Calculated properties

Within r2SCAN+U+rVV10, Tl3NiCl6 in P21/c is found to have a mean Bader basin volume (Tl) of 27.9 Å³, a mean Bader basin volume (Ni) of 10.0 Å³ and a mean Bader basin volume (Cl) of 27.8 Å³.

TlBa2Cr2F11 in I4/mmm was studied in r2SCAN+U, where its mean Bader basin volume (Tl) equals 33.3 Å³, its mean Bader basin volume (Ba) equals 22.5 Å³, its mean Bader basin volume (Cr) equals 7.4 Å³ and its mean Bader basin volume (F) equals 14.7 Å³.

SrCo2Zn3 in P6/mmm was studied in DFT (r2SCAN), where its mean Bader basin volume (Sr) equals 18.6 Å³, its mean Bader basin volume (Co) equals 16.1 Å³ and its mean Bader basin volume (Zn) equals 17.3 Å³.

Within DFT (r2SCAN), CsCl-type MnNi is found to have a mean Bader basin volume (Mn) of 11.2 Å³ and a mean Bader basin volume (Ni) of 13.7 Å³.

NaLa2AlS5 in Cmc21 was studied in DFT (r2SCAN), where its mean Bader basin volume (Na) equals 8.4 Å³, its mean Bader basin volume (La) equals 20.9 Å³, its mean Bader basin volume (Al) equals 5.3 Å³ and its mean Bader basin volume (S) equals 29.6 Å³.

InSbSe3 in Pnma was studied in r2SCAN+rVV10, where its mean Bader basin volume (In) equals 16.7 Å³, its mean Bader basin volume (Sb) equals 25.6 Å³ and its mean Bader basin volume (Se) equals 31.1 Å³.

C14 ZrV2 was studied in DFT (r2SCAN), where its mean Bader basin volume (Zr) equals 16.6 Å³ and its mean Bader basin volume (V) equals 17.2 Å³.

Within r2SCAN+rVV10, Rb3Bi2Cl9 in P321 is found to have a mean Bader basin volume (Rb) of 31.2 Å³, a mean Bader basin volume (Bi) of 19.9 Å³ and a mean Bader basin volume (Cl) of 35.2 Å³.

CoCu in P3m1 was studied in DFT (r2SCAN), where its mean Bader basin volume (Co) equals 10.9 Å³ and its mean Bader basin volume (Cu) equals 11.3 Å³.

Within DFT (r2SCAN), Y2AuZn2 in C2/m is found to have a mean Bader basin volume (Y) of 17.4 Å³, a mean Bader basin volume (Au) of 28.5 Å³ and a mean Bader basin volume (Zn) of 22.8 Å³.

YRuPtSi2 in I-4m2 was studied in DFT (r2SCAN), where its mean Bader basin volume (Y) equals 14.6 Å³, its mean Bader basin volume (Ru) equals 18.7 Å³, its mean Bader basin volume (Pt) equals 22.1 Å³ and its mean Bader basin volume (Si) equals 13.6 Å³.

Within DFT (r2SCAN), V2NiP3 in C2/m is found to have a mean Bader basin volume (V) of 9.3 Å³, a mean Bader basin volume (Ni) of 10.2 Å³ and a mean Bader basin volume (P) of 17.0 Å³.

Within r2SCAN+rVV10, C14H18O3 in P21 is found to have a mean Bader basin volume (C) of 8.7 Å³, a mean Bader basin volume (H) of 6.5 Å³ and a mean Bader basin volume (O) of 15.6 Å³.

La2Fe2Ni15 in R-3m was studied in DFT (r2SCAN), where its mean Bader basin volume (La) equals 19.1 Å³, its mean Bader basin volume (Fe) equals 11.0 Å³ and its mean Bader basin volume (Ni) equals 12.3 Å³.

Within DFT (r2SCAN), NaBC4N4 in Fd-3m is found to have a mean Bader basin volume (Na) of 9.7 Å³, a mean Bader basin volume (B) of 2.0 Å³, a mean Bader basin volume (C) of 12.6 Å³ and a mean Bader basin volume (N) of 25.2 Å³.

Within DFT (r2SCAN), Bi13O20 in I23 is found to have a mean Bader basin volume (Bi) of 20.0 Å³ and a mean Bader basin volume (O) of 14.5 Å³.